Compound	Symmetry	System	measured	Functional	Remark	Result
CuCo₂Sn₂	No. 51	+1.6% biaxial strain parallel to (100)	-	PBEsol+DMFT	-	electronic heat capacity coefficient γ 15.140 mJ/(mol K²)
Ca2MnO3	Immm	-	-	r2SCAN+U	-	isochoric heat capacity (50 K) 15.0 J/(mol K); isochoric heat capacity (100 K) 54.0 J/(mol K); isochoric heat capacity (200 K) 105.6 J/(mol K); isochoric heat capacity (298 K) 126.0 J/(mol K); isochoric heat capacity (600 K) 143.4 J/(mol K); isochoric heat capacity (1000 K) 147.0 J/(mol K)
CrIrNi	No. 11	-	-	PBEsol+DMFT	-	electronic heat capacity coefficient γ 7.296 mJ/(mol K²)
Er₃NiGaS₇	No. 173	-	-	r2SCAN	-	vibrational entropy (50 K) 40 J/(mol K); vibrational entropy (100 K) 120 J/(mol K); vibrational entropy (200 K) 265 J/(mol K); vibrational entropy (298 K) 370 J/(mol K); vibrational entropy (600 K) 569 J/(mol K); vibrational entropy (1000 K) 720 J/(mol K)
MgLuNO	No. 123	-	-	PBEsol	-	lowest optical phonon at the zone centre (negative if imaginary) 147.5 cm⁻¹; mean linear thermal expansion coefficient at 300 K 11.75 10⁻⁶/K; thermal expansion coefficient across the c axis at 300 K 15.78 10⁻⁶/K; thermal expansion coefficient along the c axis at 300 K 3.693 10⁻⁶/K; mean Grüneisen parameter at 300 K 2.039; heat capacity at constant pressure at 300 K 83.40 J/(mol K)
Mg₂CdS₃	No. 43	-	-	self-consistent phonons (a learned potential corrected by r2SCAN+rVV10, on DFT's structure as the potential relaxed it when warm)	-	vibrational entropy at 300 K by SCPH in a potential corrected to r2SCAN 171.6 J/(mol K); vibrational free energy at 300 K by SCPH in a potential corrected to r2SCAN -2.5 meV per atom; volume at 300 K by SCPH in a potential corrected to r2SCAN 23.44 Å³ per atom; anharmonicity σ at 300 K by SCPH in a potential corrected to r2SCAN+rVV10 0.237
hcp Ni	P63/mmc	+1.5% shear strain between [1-100] and [11-20]	unstrained Ni (Fm-3m): Sommerfeld coefficient 7.1 mJ/(mol K²) (critically evaluated literature value)	PBEsol+DMFT	-	electronic heat capacity coefficient γ 28.11 mJ/(mol K²)
ScAuCo₄	No. 216	-	-	PBEsol+DMFT	-	electronic heat capacity coefficient γ 101.70 mJ/(mol K²)
IrCoGe₂	No. 225	(110) face, 4.2 Å thick layer	-	PBEsol+DMFT	-	electronic heat capacity coefficient γ 10.544 mJ/(mol K²)
La₂Rh₆SnB	No. 166	-	-	r2SCAN	-	energy above hull 78 meV/atom; cohesive energy 5.62 eV/atom; states at Fermi level 0.63 per eV per atom; unenhanced Sommerfeld coefficient 14.9 mJ/(mol K²); density 9.20 g/cm³; formation energy with spin-orbit coupling -0.626 eV/atom
TmZnAl	P63/mmc	-	-	r2SCAN	-	energy above hull 16 meV/atom; states at Fermi level 0.60 per eV per atom; unenhanced Sommerfeld coefficient 4.20 mJ/(mol K²); density 7.34 g/cm³
anti-CdI2-type Ti₂O	No. 164	uniaxial strain ε = +0.5% along [0001]	-	PBEsol+DMFT	-	electronic heat capacity coefficient γ 2.985 mJ/(mol K²)
Cs₂PdI₂Br₄	No. 139	-	-	r2SCAN+rVV10	-	vibrational entropy (50 K) 115.2 J/(mol K); vibrational entropy (100 K) 232.2 J/(mol K); vibrational entropy (200 K) 373.5 J/(mol K); vibrational entropy (298 K) 459.9 J/(mol K); vibrational entropy (600 K) 615.6 J/(mol K); vibrational entropy (1000 K) 729.9 J/(mol K)
ScFe₆Sn₆	No. 191	-	-	r2SCAN	-	energy above hull 51 meV/atom; cohesive energy 4.03 eV/atom; states at Fermi level 0.45 per eV per atom; unenhanced Sommerfeld coefficient 13.7 mJ/(mol K²); density 8.16 g/cm³; formation energy with spin-orbit coupling -0.057 eV/atom
BaSe2S	P-421m	-	-	r2SCAN+rVV10	-	vibrational entropy (50 K) 27.2 J/(mol K); vibrational entropy (100 K) 68.4 J/(mol K); vibrational entropy (200 K) 124.8 J/(mol K); vibrational entropy (298 K) 161.6 J/(mol K); vibrational entropy (600 K) 229.6 J/(mol K); vibrational entropy (1000 K) 280.0 J/(mol K)
B2 ZrCo	No. 221	-	-	r2SCAN	-	isochoric heat capacity (50 K) 12.2 J/(mol K); isochoric heat capacity (100 K) 32.2 J/(mol K); isochoric heat capacity (200 K) 44.4 J/(mol K); isochoric heat capacity (298 K) 47.2 J/(mol K); isochoric heat capacity (600 K) 49.2 J/(mol K); isochoric heat capacity (1000 K) 49.6 J/(mol K)
Sc₅As₄Te	No. 71	-	-	r2SCAN	-	energy above hull 31 meV/atom; cohesive energy 4.94 eV/atom; states at Fermi level 0.21 per eV per atom; unenhanced Sommerfeld coefficient 5.0 mJ/(mol K²); density 5.04 g/cm³; formation energy with spin-orbit coupling -1.551 eV/atom
Ni₃Au	No. 194	fixed Ni₃In cell	-	PBEsol+DMFT	-	electronic heat capacity coefficient γ 110.00 mJ/(mol K²)
Y₃Bi₂As	No. 164	-	-	r2SCAN+rVV10	-	energy above hull 28 meV/atom; cohesive energy 4.87 eV/atom; states at Fermi level 0.13 per eV per atom; unenhanced Sommerfeld coefficient 1.92 mJ/(mol K²); density 7.32 g/cm³; formation energy with spin-orbit coupling -1.336 eV/atom
Nb₅In	No. 123	-	-	r2SCAN	-	energy above hull 15 meV/atom; cohesive energy 5.80 eV/atom; states at Fermi level 0.74 per eV per atom; unenhanced Sommerfeld coefficient 10.50 mJ/(mol K²); density 8.63 g/cm³
Li₂NiIn₂O₅	No. 15	-	-	harmonic phonons (r2SCAN, with PBEsol+U's Born charges)	-	ratio of the lowest phonon gap's upper edge to its lower (1 if there is no gap) by r2SCAN 1; zero-point energy by r2SCAN 58.2 meV per atom; vibrational entropy at 298 K by r2SCAN 204 J/(mol K); harmonic heat capacity at 298 K by r2SCAN 203 J/(mol K); harmonic heat capacity per volume at 298 K by r2SCAN 3.26 MJ/(m³·K)
Nb6ZnBi2	P-62m	on the lattice of Zr6ZnBi2	-	PBEsol+DMFT	-	electronic heat capacity coefficient γ 24.462 mJ/(mol K²)
LaMn2GeSi	I4mm	-	-	r2SCAN	-	energy above hull 2 meV/atom; cohesive energy 4.43 eV/atom; states at Fermi level 0.45 per eV per atom; unenhanced Sommerfeld coefficient 5.25 mJ/(mol K²); density 6.07 g/cm³
BaGaSn	No. 156	-	-	r2SCAN	-	energy above hull 9 meV/atom; cohesive energy 3.38 eV/atom; states at Fermi level 0.43 per eV per atom; unenhanced Sommerfeld coefficient 3.06 mJ/(mol K²); density 5.64 g/cm³; formation energy with spin-orbit coupling -0.666 eV/atom
ScRu2Si	Fm-3m	-	-	r2SCAN	-	energy above hull 47 meV/atom; cohesive energy 6.03 eV/atom; states at Fermi level 0.85 per eV per atom; unenhanced Sommerfeld coefficient 8.04 mJ/(mol K²); density 8.13 g/cm³
ScAlCO	No. 166	-	-	r2SCAN	-	isochoric heat capacity (50 K) 4.8 J/(mol K); isochoric heat capacity (100 K) 19.6 J/(mol K); isochoric heat capacity (200 K) 51.6 J/(mol K); isochoric heat capacity (298 K) 70.8 J/(mol K); isochoric heat capacity (600 K) 90.8 J/(mol K); isochoric heat capacity (1000 K) 96.4 J/(mol K)
amorphous Si66B19Ge15 oxide	-	-	-	r2SCAN+rVV10	a learned potential made the glass; the cells have voids	vibrational entropy at 300 K 1.80 k_B per atom; zero-point energy 105 meV/atom
SrIrPtAl₂	No. 129	-	-	r2SCAN	-	energy above hull 31 meV/atom; cohesive energy 5.31 eV/atom; states at Fermi level 0.37 per eV per atom; unenhanced Sommerfeld coefficient 4.35 mJ/(mol K²); density 9.08 g/cm³; formation energy with spin-orbit coupling -0.930 eV/atom
VNi₉Zn₂	No. 123	-	-	r2SCAN	-	energy above hull 6 meV/atom; cohesive energy 4.30 eV/atom; states at Fermi level 0.55 per eV per atom; unenhanced Sommerfeld coefficient 15.6 mJ/(mol K²); density 8.98 g/cm³
MgAg6Zn3	P21/m	-	-	r2SCAN	-	energy above hull 18 meV/atom; cohesive energy 2.40 eV/atom; states at Fermi level 0.28 per eV per atom; unenhanced Sommerfeld coefficient 6.5 mJ/(mol K²); density 8.81 g/cm³
MnIr₃	No. 221	-	-	r2SCAN	-	isochoric heat capacity (50 K) 30.8 J/(mol K); isochoric heat capacity (100 K) 68.0 J/(mol K); isochoric heat capacity (200 K) 89.6 J/(mol K); isochoric heat capacity (298 K) 95.2 J/(mol K); isochoric heat capacity (600 K) 98.4 J/(mol K); isochoric heat capacity (1000 K) 99.2 J/(mol K)
HfTiNbN₃	No. 107	-	-	PBEsol+DMFT	-	electronic heat capacity coefficient γ 5.316 mJ/(mol K²)